First-principles data

| Compound | Functional | Remark | Result |
|---|---|---|---|
| Ta(110) bonded to MoN(10−10) | r²SCAN+rVV10 | this method failed its lab check | interfacial work of separation 4.36 J m-2; effective work of adhesion min(W_sep, 2γ_metal) 4.36 J m-2; contact angle (CA) 58 deg |
| V(110) bonded to VSi-terminated V3Si(001) | r²SCAN+rVV10 | - | interfacial work of separation 5.04 J m-2; effective work of adhesion min(W_sep, 2γ_metal) 5.04 J m-2; contact angle (CA) 44 deg; interface distance d_int 2.03 Å |
| Pmn21 AgCu2PS4(110) on Pmc21 ScAlN2(100) [wurtzite (11-20)] | r²SCAN+rVV10 | - | interfacial work of separation 1.15 J m-2; minimum interfacial distance 1.88 Å; dipole-induced potential shift at the interface 1.52 eV |
| AgI(110)/KPrO2(0001) junction | r²SCAN+rVV10 | - | interfacial work of separation 0.43 J m-2; minimum interfacial distance 3.09 Å; dipole-induced potential shift at the interface 2.23 eV |
| Au(100)/Ag2SiS3(001) junction | r²SCAN+rVV10 | this method failed a lab check: work of separation | interfacial work of separation 1.03 J m-2 |
| TbNiSb(100)/Ba2ZrO4(001) junction | r²SCAN+rVV10 | - | interfacial work of separation 0.947 J m-2; minimum interfacial distance 1.87 Å; dipole-induced potential shift at the interface 2.61 eV |
| MgGeN2(010)/Bi2GeO5(100) junction | r²SCAN+rVV10 | - | interfacial work of separation 2.54 J m-2; minimum interfacial distance 1.84 Å; dipole-induced potential shift at the interface -0.920 eV |
| Mo2C(010)/TiO2(101) [P42/mnm] junction | r²SCAN+rVV10 | this method failed a lab check: work of separation | interfacial work of separation 2.80 J m-2 |
| MgNb2O6(100)/LaYO3(110) junction | r²SCAN+rVV10 | - | interfacial work of separation 1.56 J m-2; minimum interfacial distance 1.93 Å; dipole-induced potential shift at the interface 0.939 eV |
| I41/amd HfSiO4(101) on F-43m ZnSe(110) | r²SCAN+rVV10 | - | interfacial work of separation 0.581 J m-2; minimum interfacial distance 1.98 Å; dipole-induced potential shift at the interface -1.22 eV |
| BaAg5(0001)/Zr(0001) junction | r²SCAN+rVV10 | - | interfacial work of separation 2.62 J m-2; minimum interfacial distance 2.77 Å; ΔΦ (BaAg5 relative to Zr) -0.248 eV |
| Fm-3m PbS(110) on I-42d SiO2(110), fit 2 | r²SCAN+rVV10 | - | interfacial work of separation 1.33 J m-2; minimum interfacial distance 2.11 Å; dipole-induced potential shift at the interface -3.22 eV |